First-principles data

formula; space group; theory; spin splitting at the valence edge in PBE [meV]; Rashba coefficient of the valence edge in PBE [eV Å]; share of the valence edge's spins on one axis in PBE [%]; spin splitting at the conduction edge in PBE [meV]; valley splitting of the valence edge in PBE [meV]
o-hafnium dioxide; Pca21; PBE with spin-orbit coupling; 1; 0.08; 94; 80; 0.000